tetragonal Al8Mn4Er [No. 139]
functional: r²SCAN
cell volume V: 398.8 Å³
number of formula units Z: 2

ZrAu2 [I4/mmm]
functional: BLYP
cell volume V: 121.7 Å³
number of formula units Z: 2

fluorite-type nickel disilicide
functional: PBE
unit-cell volume (12 atoms): 161.9 Å³

monoclinic NiMn11O16 [No. 3]
functional: PBE+U
cell volume (28 atoms): 326.2 Å³

hexagonal RuCrCl6 [No. 189]
functional: r²SCAN+U
volume of the conventional unit cell: 403.5 Å³
number of formula units Z: 2

trigonal Ti6Sb2N [No. 164]
functional: r²SCAN
unit-cell volume (Z = 1): 144.1 Å³

trigonal Ni2TiSi6 [No. 164]
functional: PET-OMat-S (machine-learned potential)
cell volume V (Z = 1): 129.3 Å³
volume per atom: 14.37 Å³

LiCrO(SO4) [P-1]
functional: r²SCAN+U
unit cell volume: 169.1 Å³
number of formula units Z: 2
volume per atom: 10.57 Å³

monoclinic ZnSrBa2S4 [No. 10]
functional: r²SCAN
unit cell volume (Z = 1): 220.7 Å³

tetragonal AgSrO2 [No. 123]
functional: LDA
conventional cell volume: 56.56 Å³
number of atoms in the cell: 4

orthorhombic ordered Sc0.75Ga0.25N [No. 47]
functional: r²SCAN
cell volume (8 atoms): 88.11 Å³

NaSrSb [Pnma]
functional: r²SCAN+rVV10
volume of the unit cell (Z = 4): 378.6 Å³

triclinic SnCdGeAsP [No. 1]
functional: r²SCAN+rVV10
volume of the unit cell: 118.8 Å³
number of atoms in the cell: 5

Sr2GaTaO6 [I4/m]
functional: SevenNet-l3i5 (machine-learned potential)
unit cell volume (20 atoms): 253.4 Å³

trigonal SnTl2As2S6 [No. 147]
functional: r²SCAN+rVV10
unit cell volume: 276.9 Å³
number of atoms in the cell: 11

γ-copper(I) bromide [No. 216]
functional: SCAN
cell volume (8 atoms): 179.4 Å³

Ca2AgAl7 [P-4m2]
functional: PBEsol
unit cell volume: 203.8 Å³
number of atoms in the cell: 10
volume per atom: 20.38 Å³

monoclinic In2Li2GeS6 [No. 9]
functional: PBE
unit cell volume: 1041 Å³
number of formula units Z: 4

trigonal ordered CdS0.5Te0.5 [No. 156]
functional: PET-OMat-S (machine-learned potential)
conventional cell volume: 124.2 Å³
number of atoms in the cell: 4
volume per atom: 31.04 Å³

Cs2Sb2OTe3 [P1]
functional: PBEsol
cell volume: 304.9 Å³
number of atoms in the cell: 8

tetragonal CuRh2Mg3 [No. 123]
functional: rSCAN
unit cell volume (Z = 1): 88.85 Å³

hexagonal Ti2SbP [No. 194]
functional: r²SCAN
unit cell volume: 144.2 Å³
number of formula units Z: 2

orthorhombic Au4Cd4Ba3 [No. 71]
functional: SevenNet-0 (machine-learned potential)
volume of the conventional unit cell (Z = 2): 624.1 Å³

orthorhombic zinc silicon nitride (ZnSiN2) [No. 26]
functional: HSE06
cell volume (8 atoms): 82.08 Å³